First-principles data

formula & space group & functional & remark & ΔE$_f$ [eV/atom] & observed \\
\hline
Cd3ZnSe4 & I-42m & DFT (r2SCAN) & - & -0.8 & - \\
rhombohedral Rb$_2$PbZnI$_6$ & R3 & r2SCAN+rVV10 & - & -1.0 & - \\
monoclinic Y$_4$ThN$_5$ & C2/m & DFT (r2SCAN) & - & -1.9 & - \\
CuMn3Cr8Se16 & R3m & DFT (r2SCAN) & - & -0.9 & - \\
CsHg2 & Imma & DFT (r2SCAN) & - & -0.3 & - \\
cubic Fe$_{15}$Rh & Pm-3m & DFT (r2SCAN) & - & 0.0 & - \\
trigonal Ba$_3$PuSb$_2$O$_9$ & P-3m1 & DFT (r2SCAN) & - & -2.6 & - \\
monoclinic C$_2$Si$_3$ & Cm & PET-OMat-S (machine-learned potential) & - & 0.5 & - \\
Ni2Au3Zn2Ga & P4/mmm & DFT (r2SCAN) & - & -0.2 & - \\
orthorhombic Cu$_2$SiS$_2$Te & Imm2 & hybrid DFT (HSE06) & - & -0.4 & - \\
tetragonal Hf$_3$NbPd$_2$ & P4mm & DFT (PBEsol) & - & -0.4 & - \\
tetragonal LuAgOSe & P4/nmm & DFT (r2SCAN) & - & -2.1 & - \\
tetragonal FePtCu$_2$ & I-4m2 & DFT (r2SCAN) & - & -0.1 & - \\
rhombohedral Pb$_2$Si$_3$C$_2$Ge$_3$ & R3m & MS2 & doubtful: it includes the strain energy of another functional's geometry & 0.6 & - \\
monoclinic Rb$_2$TlPa$_3$Se$_8$ & Cm & r2SCAN+rVV10 & - & -1.4 & - \\
orthorhombic ZrTa$_5$ & Cmmm & DFT (r2SCAN) & - & 0.1 & - \\
cubic LaTi$_2$Al$_{20}$ & Fd-3m & DFT-LDA & - & -0.3 & - \\
trigonal HgC$_6$As & P3 & r2SCAN+rVV10 & - & 0.1 & - \\
orthorhombic Ca$_2$RhCuGa & Imm2 & hybrid DFT (HSE06) & - & -0.5 & - \\
rhombohedral ScLiSSe & R3m & hybrid DFT (HSE06) & - & -1.9 & - \\
monoclinic Sc$_6$C$_2$Se$_3$S & C2/m & DFT (r2SCAN) & - & -1.6 & - \\
rhombohedral Zn$_3$MoO$_6$ & R3 & hybrid DFT (HSE06) & doubtful: it includes the strain energy of another functional's geometry & -1.6 & - \\
HgSnBi2 & Pmmn & r2SCAN+rVV10 & - & 0.1 & - \\
monoclinic C$_2$BiO$_3$ & C2/m & DFT-LDA & doubtful: it includes the strain energy of another functional's geometry & -1.0 & - \\
YbMg2Cu9 & P63/mmc & DFT (r2SCAN) & - & -0.2 & - \\
tetragonal CoPd$_5$P & P4/mmm & DFT (r2SCAN) & - & -0.3 & - \\
UAs2 & P4/nmm & HSE06, corrected for spin-orbit coupling & - & -1.1 & formation enthalpy = -0.8671 eV/atom (298 K) \\
rock-salt NbC & - & DFT-LDA & - & -0.6 & formation enthalpy = -140 kJ/mol, or -0.73 eV/atom (NaCl-type) \\
cubic BaCaGe$_2$O$_6$ & Fm-3m & DFT (r2SCAN) & - & -2.3 & - \\
cubic BaSrCaRuO$_6$ & F-43m & r2SCAN+rVV10 & not the ground state & -2.5 & - \\
tetragonal Li$_2$MgGeTe$_4$ & I-4 & hybrid DFT (HSE06) & - & -0.7 & - \\
orthorhombic LaNiSi$_2$ & Cmmm & DFT (r2SCAN) & - & -0.8 & - \\